Ti2Al3Co3 (R-3m)
functional: PET-OMat-S (machine-learned potential)
cell volume V (hexagonal axes, 48 atoms): 643.7 Å³

Pb4SnSe2Te3 (I4mm)
functional: PBEsol
cell volume V (Z = 2): 619.2 Å³
volume per atom: 30.96 Å³